Simulation summary

[DFT-r2SCAN] VRh2Zn (Pmmm): highest spin moment in any atom-centred sphere = 1.06 μ_B
[DFT-r2SCAN] AgBr2F4Ir (P-1, No. 2): highest spin moment in any atom-centred sphere = 0.64 μ_B
[DFT-r2SCAN] Ag3F8Na2 (P-1, No. 2): highest spin moment in any atom-centred sphere = 0.56 μ_B
[DFT-r2SCAN] Ba3LiO6Os (R-3c, No. 167): highest spin moment in any atom-centred sphere = 1.35 μ_B, mean spin-splitting energy over the uppermost 1 eV of the occupied bands = 0.004 eV, avg. spin splitting (CBM to CBM + 1 eV) = 0.006 eV, energy of the lowest competing magnetic order relative to the lowest altermagnetic order = 6.0 meV per magnetic atom
[DFT-r2SCAN] Ag2F8IrPd (P-1, No. 2): highest spin moment in any atom-centred sphere = 0.46 μ_B
[DFT-r2SCAN] CoRhZr2 (Pmn21, No. 31): highest spin moment in any atom-centred sphere = 0.99 μ_B, mean spin-splitting energy over the uppermost 1 eV of the occupied bands = 0.051 eV, avg. spin splitting (CBM to CBM + 1 eV) = 0.048 eV, energy of the lowest competing magnetic order relative to the lowest altermagnetic order = 2.0 meV per magnetic atom
[r2SCAN+rVV10] PaPbS6U (P-31c, No. 163): highest spin moment in any atom-centred sphere = 1.18 μ_B
[DFT-r2SCAN] Co2Y5Zn (I4/mcm, No. 140): highest spin moment in any atom-centred sphere = 1.27 μ_B, mean spin-splitting energy over the uppermost 1 eV of the occupied bands = 0.066 eV, avg. spin splitting (CBM to CBM + 1 eV) = 0.039 eV, maximal spin polarization P of the charge current = 23 %, energy of the lowest competing magnetic order relative to the lowest altermagnetic order = -30 meV per magnetic atom
[r2SCAN+U+rVV10] C3H8MnN2O6 (Pna21, No. 33): highest spin moment in any atom-centred sphere = 4.28 μ_B, mean spin-splitting energy over the uppermost 1 eV of the occupied bands = 0.002 eV, avg. spin splitting (CBM to CBM + 1 eV) = 0.009 eV, energy of the lowest competing magnetic order relative to the lowest altermagnetic order = 0.5 meV per magnetic atom
[DFT-r2SCAN] RbSrPdF6 (Imma): highest spin moment in any atom-centred sphere = 0.57 μ_B, mean spin-splitting energy over the uppermost 1 eV of the occupied bands = 0.005 eV, avg. spin splitting (CBM to CBM + 1 eV) = 0.007 eV, energy of the lowest competing magnetic order relative to the lowest altermagnetic order = 0.0 meV per magnetic atom
[DFT-r2SCAN] As2N2Pu3 (C2/m, No. 12): highest spin moment in any atom-centred sphere = 4.01 μ_B
[r2SCAN+U] BaCo2Sn2O7 (C2/m): highest spin moment in any atom-centred sphere = 2.59 μ_B
[DFT-r2SCAN] AgBaO8Se2 (P-1, No. 2): highest spin moment in any atom-centred sphere = 0.51 μ_B
[DFT-r2SCAN] CuCmS2 (P21/c): highest spin moment in any atom-centred sphere = 6.69 μ_B, energy of the lowest competing magnetic order relative to the lowest altermagnetic order = -0.9 meV per magnetic atom
[DFT-r2SCAN] KCoNpN3 (P-1): highest spin moment in any atom-centred sphere = 1.50 μ_B
[DFT-r2SCAN] La3Fe4Si4 (I-43m): highest spin moment in any atom-centred sphere = 2.39 μ_B, energy of the lowest competing magnetic order relative to the lowest altermagnetic order = -5.2 meV per magnetic atom
[DFT-r2SCAN] B3H12Pu (Fm-3c, No. 226): highest spin moment in any atom-centred sphere = 4.41 μ_B
[DFT-r2SCAN] Co2SiZr (Cmcm, No. 63): highest spin moment in any atom-centred sphere = 1.32 μ_B, energy of the lowest competing magnetic order relative to the lowest altermagnetic order = -53 meV per magnetic atom
[DFT-r2SCAN] MoNb4S8 (P63/mmc, No. 194): highest spin moment in any atom-centred sphere = 1.49 μ_B, energy of the lowest competing magnetic order relative to the lowest altermagnetic order = -40 meV per magnetic atom
[r2SCAN+rVV10] BrOU (R-3m, No. 166): highest spin moment in any atom-centred sphere = 2.15 μ_B
[DFT-r2SCAN] BiSe2V (C2, No. 5): highest spin moment in any atom-centred sphere = 1.79 μ_B, energy of the lowest competing magnetic order relative to the lowest altermagnetic order = -153 meV per magnetic atom
[DFT-r2SCAN] AlFeGa (I4mm, No. 107): highest spin moment in any atom-centred sphere = 1.36 μ_B
[DFT-r2SCAN] CFe6NZn2 (C2/m, No. 12): highest spin moment in any atom-centred sphere = 2.42 μ_B, energy of the lowest competing magnetic order relative to the lowest altermagnetic order = -109 meV per magnetic atom
[DFT-r2SCAN] Y2FePt4Si3 (P-4m2): highest spin moment in any atom-centred sphere = 3.04 μ_B